First-principles data

compound; space group; theory; magnetic moment per atom [μ_B/atom]
ZrWRe2N6; R3; r²SCAN; 0.00
NaLiSc2Hf4S12; C2/m; r²SCAN; 0.00
Zr5Mo11TcSbO48; Cm; r2SCAN+rVV10; 0.00
Rh3SbTe5; P63/mmc; r2SCAN+rVV10; 0.00